At the r2SCAN meta-GGA level, Ti₄MnAl₃ intermetallic (P4/mmm, #123) shows an intensity reflection coefficient at 450 nm of 53 %, an intensity reflection coefficient at 550 nm of 53 %, an intensity reflection coefficient at 633 nm of 52 % and an intensity reflection coefficient at 650 nm of 53 %.
According to r2SCAN meta-GGA, Pd₂InSn intermetallic (Imma, #74) has an intensity reflection coefficient at 450 nm of 57 %, an intensity reflection coefficient at 550 nm of 59 %, an intensity reflection coefficient at 633 nm of 58 % and an intensity reflection coefficient at 650 nm of 58 %.
According to r2SCAN meta-GGA, VNi₆Al intermetallic (P4/mmm, #123) has an intensity reflection coefficient at 450 nm of 66 %, an intensity reflection coefficient at 550 nm of 70 %, an intensity reflection coefficient at 633 nm of 69 % and an intensity reflection coefficient at 650 nm of 71 %.